We ran r2SCAN on Al₂HfGe in I4/mmm and found that its volume of the conventional unit cell (8 atoms) is 135.1 Å³. We ran r2SCAN on GaIn₂Ag₃O₆ in C2/m and found that its volume of the unit cell (24 atoms) is 330.2 Å³. We ran r2SCAN+U on Fe7O4(PO4)4 in P-1 and found that its conventional cell volume (31 atoms) is 352.8 Å³. When TaZrTe₆ in P2₁/m is calculated with r2SCAN+rVV10, the unit-cell volume (16 atoms) is 453.4 Å³. When Cu₄LuSe₂I₃ in P3m1 is calculated with HSE06, the unit cell volume is 259.0 Å³, the number of atoms in the cell is 10 and the volume per atom is 25.90 Å³. When Ag₂CuAu₃ in C2/m is calculated with HSE12s+SOC, the unit cell volume (Z = 2) is 200.0 Å³. When orthorhombic perovskite OsNaO₃ is calculated with r2SCAN+D3, the cell volume is 214.0 Å³ and the number of atoms in the cell is 20. We ran PBEsol on Cd2NF in R-3m and found that its unit-cell volume (hexagonal axes, 12 atoms) is 169.4 Å³.